Task: estimate the HSE06 hybrid DFT result for Ag2Y2Se3S (Cm).
Answer: optical permittivity ε_opt 7.13, refraction index 2.67, refractive index anisotropy (Δn) 0.128, below-gap reflectance 0.207 and electronic polarizability α_e 30.7 Å³ per formula unit

Q: What does r2SCAN meta-GGA give for La3Rh4Pb13 (Pm-3n)?
A: The average Bader volume per La atom is 24.0 Å^3, the average Bader volume per Rh atom is 21.0 Å^3 and the average Bader volume per Pb atom is 27.8 Å^3.

Task: estimate the r2SCAN+rVV10 result for hexagonal ScB2(10-11) deposited on bcc W(110).
Answer: work per unit area to separate the interface into two free surfaces 4.46 J/m2, minimum interfacial distance 2.30 angstrom and CPD -1.13 eV

Q: What does r2SCAN meta-GGA give for In2Li2GeS6 (Cc)?
A: The density-of-states mass of conduction electrons is 0.46 m_0, the conduction band effective density of states N_c at room temperature is 7.7e+18 cm^-3, the gap to the next-higher conduction band is 0.40 eV, the hole mass is 1.5 m_0, the m_h* (DOS) is 1.6 m_0 and the effective density of states in the valence band at room temperature is 5.1e+19 cm^-3.

Task: estimate the r2SCAN+D3(BJ) result for VSn3S7Te (P3m1) (in the Sn3ZrS7Te lattice).
Answer: frequency of the lowest Γ-point optical mode (negative values denote imaginary frequencies) 13.11 cm-1

Q: What does r2SCAN+rVV10 give for tetragonal CuMnAs(100) deposited on trigonal MgCl2(0001)?
A: The minimum interfacial distance is 3.07 angstrom and the interface dipole is 0.748 eV.

Q: What does GW (G0W0 from r2SCAN) give for Sr2ScO3Cl (P4/nmm)?
A: The calculated band gap is 6.08 eV.

Task: estimate the r2SCAN meta-GGA result for CoGdGe3 (Cmmm).
Answer: average DOS within approximately ±0.2 eV of the Fermi level 0.471 states/eV per atom, spin polarization near the Fermi level -20.67 %, isotropic shear modulus μ (Hill approximation) 63.71 GPa, Hill-averaged Young's modulus 159.3 GPa, max. atomic spin moment m_s 7.121 μB and total energy with respect to the I4mm structure -8.28 meV/atom